Simulation summary

We ran PBEsol+DMFT on monoclinic TiCr3C2N2 [C2/m] (on the lattice of HfCr3C2N2) and found that its electronic heat capacity coefficient γ is 13.312 mJ/(mol K²).
We ran r²SCAN on monoclinic CaBeOsO5 [C2/c] and found that its energy above hull is 37 meV/atom, its cohesive energy is 5.66 eV/atom, its states at Fermi level is 0.22 per eV per atom, its unenhanced Sommerfeld coefficient is 4.16 mJ/(mol K²), its density is 5.97 g/cm³ and its formation energy with spin-orbit coupling is -2.138 eV/atom.
We ran PBEsol+DMFT on the (100) surface of CuCN2 [Cmcm] (4.5 Å film) and found that its electronic heat capacity coefficient γ is 2.784 mJ/(mol K²).
We ran PBEsol+DMFT on the (001) facet of K2NiF4-type Sr2RuO4 (6.3 Å film) and found that its electronic heat capacity coefficient γ is 19.327 mJ/(mol K²).